We ran r2SCAN on Ba₃MoO₆ (P2₁/c) and found that its total magnetic moment per formula unit is 0.00 μB.
When Co2FeO4 (R-3m) is calculated with r2SCAN, the total magnetic moment per formula unit is 0.00 μB.
When CLa₄₇Ni₁₅Zn (Cm) is calculated with r2SCAN (remark: the magnetic order is undecided), the total magnetic moment per formula unit is 4.20 μB.
When As₄Ca₃Co₃O₁₆ (P2₁/c) is calculated with r2SCAN+U, the total magnetic moment per formula unit is 0.00 μB.
When cesium europium tribromide (CsEuBr₃) (Pnma) is calculated with r2SCAN+rVV10, the total magnetic moment per formula unit is 7.0 μB.
We ran LDA on niobium diboride (NbB₂) (I4₁/amd) and found that its total magnetic moment per formula unit is 0.00 μB.
When Cs₄O₁₂RaU₃ (Fmm2) is calculated with r2SCAN, the total magnetic moment per formula unit is 0.00 μB.
We ran PBEsol on Co₂Fe₂Ni₂PdPt (R3m) (remark: another spin order may be lower) and found that its total magnetic moment per formula unit is 11.06 μB.
We ran HSE06+D3 on IGZO (ZnInGaO₄) (R3m) and found that its total magnetic moment per formula unit is 0.00 μB.
When Nb₅O₈Rb₂ (P4/mmm) is calculated with r2SCAN, the total magnetic moment per formula unit is 0.00 μB.
We ran r2SCAN+U on NiO₄Zn₂ (P4₁22) and found that its total magnetic moment per formula unit is 0.00 μB.
We ran PBE on Ni3Te2 (P21/m) and found that its total magnetic moment per formula unit is 0.00 μB.